{"formula": "KTO", "sg": "Cmmm, orthorhombic", "xc": "PET-OMAD-S (machine-learned potential)", "volume of the conventional unit cell (Z = 4) [Å³]": 266.0}
{"formula": "SrAl2TiO6", "sg": "R32, rhombohedral", "xc": "SevenNet-0+D3(BJ) (machine-learned potential)", "volume of the unit cell (hexagonal axes, 30 atoms) [Å³]": 304.5, "volume per atom [Å³]": 10.15}
{"formula": "KBaScWO6", "sg": "P4/nmm, tetragonal", "xc": "r2SCAN meta-GGA", "cell volume (Z = 2) [Å³]": 266.2}
{"formula": "EuAg3Ga", "sg": "I4mm, tetragonal", "xc": "DFT (PBEsol)", "cell volume (10 atoms) [Å³]": 206.3, "volume per atom [Å³]": 20.63}
{"formula": "SmMg3Rh2Ag2", "sg": "P4/mmm, tetragonal", "xc": "r2SCAN meta-GGA", "volume of the unit cell [Å³]": 287.5, "number of formula units Z": 2}
{"formula": "C15 ZrV2", "xc": "optB88-vdW", "conventional cell volume [Å³]": 392.6, "number of atoms in the cell": 24}
{"formula": "ZrCo2", "sg": "Fd-3m, cubic", "xc": "r2SCAN meta-GGA", "remark": "doubtful: the cells may be in different spin or electronic states, so their differences needn't come from the stated change", "unit cell volume [Å³]": 319.8, "number of atoms in the cell": 24, "volume per atom [Å³]": 13.33}
{"formula": "AlB2-type BaGa2", "sg": "P6/mmm", "xc": "r2SCAN meta-GGA", "unit-cell volume (Z = 1) [Å³]": 86.55}